First-principles data

According to DFT-r2SCAN, LaAu10Bi (Pmmm) has a Bi NQCC (absolute value) of 256 MHz and a highest-frequency Bi NQR line of 42.6 MHz.

At the DFT-r2SCAN level, ThZn2 (P6/mmm) shows a Zn NQCC (absolute value) of 14.5 MHz and a highest-frequency Zn NQR line of 4.35 MHz.

According to r2SCAN+U, t-LiMnO2 has a Mn NQCC (absolute value) of 12.7 MHz, a highest-frequency Mn NQR line of 3.69 MHz, an electric field gradient (EFG) Vzz at oxygen nuclei of -2.64 ×10²¹ V/m², an asymmetry parameter η of the O EFG tensor of 0.82, an O NQCC (absolute value) of 1.63 MHz and a highest-frequency O NQR line of 0.445 MHz.

At the DFT-r2SCAN level, Cr2TiS4 (C2/m) shows a Ti NQCC (absolute value) of 16.1 MHz and a highest-frequency Ti NQR line of 3.24 MHz.

According to DFT-r2SCAN, MnNiPdPt (Pmmm) has a Ni NQCC (absolute value) of 9.73 MHz, a highest-frequency Ni NQR line of 5.50 MHz, an electric field gradient (EFG) Vzz at palladium nuclei of 2.80 ×10²¹ V/m², a Pd NQCC (absolute value) of 44.7 MHz and a highest-frequency Pd NQR line of 13.2 MHz.

According to r2SCAN+U, NaCrV2O7 (C2) has a Cr NQCC (absolute value) of 2.95 MHz, a highest-frequency Cr NQR line of 1.49 MHz, an electric field gradient (EFG) Vzz at vanadium nuclei of 4.42 ×10²¹ V/m², an asymmetry parameter η of the V EFG tensor of 0.60, a V NQCC (absolute value) of 5.55 MHz and a highest-frequency V NQR line of 1.15 MHz.

According to DFT-r2SCAN, Sc3PtGaAl2Ge2 (Amm2) has an Al NQCC (absolute value) of 6.92 MHz, a highest-frequency Al NQR line of 1.98 MHz, an electric field gradient (EFG) Vzz at germanium nuclei of -7.77 ×10²¹ V/m², an asymmetry parameter η of the Ge EFG tensor of 0.51, a Ge NQCC (absolute value) of 36.8 MHz and a highest-frequency Ge NQR line of 6.00 MHz.

According to DFT-r2SCAN, Zr2CuSb (P21/m) has a Sb NQCC (absolute value) of 36.7 MHz and a highest-frequency Sb NQR line of 10.8 MHz.